AlAsO4 in I-4 / DFT (r2SCAN) / r2SCAN electronic dielectric constant: 2.30